Computed values

## Li16Nb2ON8 (space group R-3), at 300 K
DFT-r2SCAN results
median free path ℓ of the phonons that carry heat: 26 nm
median heat-carrier speed: 5.2 km s⁻¹
median τ of heat-carrying phonons: 4.1 ps

## HgGaSbTe (space group R3m), at 300 K
r2SCAN+rVV10 results
median free path ℓ of the phonons that carry heat: 14 nm
median heat-carrier speed: 1.6 km s⁻¹
median τ of heat-carrying phonons: 8.3 ps

## aluminum chromium sulfide (AlCr5S8) (space group F-43m), at 600 K
DFT-r2SCAN results
median free path ℓ of the phonons that carry heat: 75 nm
median heat-carrier speed: 3.3 km s⁻¹
median τ of heat-carrying phonons: 17 ps

## spinel Lu2CdS4, at 600 K
DFT-r2SCAN results
median free path ℓ of the phonons that carry heat: 74 nm
median heat-carrier speed: 2.0 km s⁻¹
median τ of heat-carrying phonons: 33 ps

## lanthanum tungsten nitride (space group R3c), at 600 K
DFT-r2SCAN results
median free path ℓ of the phonons that carry heat: 5.3 nm
median heat-carrier speed: 3.1 km s⁻¹
median τ of heat-carrying phonons: 2.6 ps

## Sr4OBr6 (space group P6_3mc), at 600 K
r2SCAN+rVV10 results
median free path ℓ of the phonons that carry heat: 7.5 nm
median heat-carrier speed: 1.7 km s⁻¹
median τ of heat-carrying phonons: 3.7 ps

## Ba3Te2O9 (space group P6_3/mmc), at 600 K
DFT-r2SCAN results
median free path ℓ of the phonons that carry heat: 4.2 nm
median heat-carrier speed: 2.2 km s⁻¹
median τ of heat-carrying phonons: 2.2 ps

## silver aluminum chromium selenide (AgAlCr4Se8) (space group F-43m), at 600 K
DFT-r2SCAN results
median free path ℓ of the phonons that carry heat: 70 nm
median heat-carrier speed: 2.2 km s⁻¹
median τ of heat-carrying phonons: 25 ps

## RbVP2S7 (space group C2), at 600 K
r2SCAN+rVV10 results
median free path ℓ of the phonons that carry heat: 1.3 nm
median heat-carrier speed: 1.5 km s⁻¹
median τ of heat-carrying phonons: 0.83 ps

## lutetium oxide (space group R-3c), at 600 K
DFT-r2SCAN results
median free path ℓ of the phonons that carry heat: 60 nm
median heat-carrier speed: 2.6 km s⁻¹
median τ of heat-carrying phonons: 19 ps

## BeCdGe2P4 (space group I-4), at 600 K
DFT-r2SCAN results
median free path ℓ of the phonons that carry heat: 150 nm
median heat-carrier speed: 2.9 km s⁻¹
median τ of heat-carrying phonons: 47 ps

## NiGe3P4 (space group I-42m), at 600 K
DFT-r2SCAN results
median free path ℓ of the phonons that carry heat: 120 nm
median heat-carrier speed: 3.3 km s⁻¹
median τ of heat-carrying phonons: 35 ps

## manganese aluminum chromium sulfide (MnAlCr4S8) (space group F-43m), at 300 K
DFT-r2SCAN results
median free path ℓ of the phonons that carry heat: 110 nm
median heat-carrier speed: 3.2 km s⁻¹
median τ of heat-carrying phonons: 30 ps

## fluorite-type PtSn2 (space group Fm-3m), at 300 K
DFT-r2SCAN results
median free path ℓ of the phonons that carry heat: 9.0 nm
median heat-carrier speed: 1.6 km s⁻¹
median τ of heat-carrying phonons: 5.7 ps

## Ca2BiAlO6 (space group P21/c), at 600 K
DFT-r2SCAN results
median free path ℓ of the phonons that carry heat: 13 nm
median heat-carrier speed: 3.4 km s⁻¹
median τ of heat-carrying phonons: 3.3 ps

## Th2N2Se (space group P-3m1), at 300 K
DFT-r2SCAN results
median free path ℓ of the phonons that carry heat: 59 nm
median heat-carrier speed: 2.1 km s⁻¹
median τ of heat-carrying phonons: 29 ps